Simulation summary

With SevenNet-0 (machine-learned potential), we obtain for orthorhombic Ti2Sn (Cmmm) a lowest ω_opt(Γ) (< 0 if imaginary) of 75.47 cm-1.
With PET-OMAD-S (machine-learned potential), we obtain for orthorhombic Rb2TlKH4 (Cmmm) a lowest ω_opt(Γ) (< 0 if imaginary) of -216.2 cm-1.
With PET-OMAD-S+D3(BJ) (machine-learned potential), we obtain for γ-InSe (R3m) a lowest ω_opt(Γ) (< 0 if imaginary) of 30.48 cm-1.
With PBEsol, we obtain for hexagonal CsBeAs (P-6m2) a lowest ω_opt(Γ) (< 0 if imaginary) of 70.17 cm-1.